| compound | symmetry | method | result |
|---|---|---|---|
| PbO | Cmcm | r2SCAN+rVV10 | unit cell volume 152.9 Å³; number of atoms in the cell 8 |
| La2InGe | Amm2 | DFT (r2SCAN) | unit cell volume 240.1 Å³; number of formula units Z 2; volume per atom 30.01 Å³ |
| CaV3O8 (calcium vanadium oxide) | C2/m | r2SCAN+U | unit cell volume (24 atoms) 319.2 Å³ |
| Mg-Cd-Ag compound MgCdAg2 | P4/mmm | PET-OMAD-S (machine-learned potential) | unit cell volume 71.43 Å³; number of formula units Z 1 |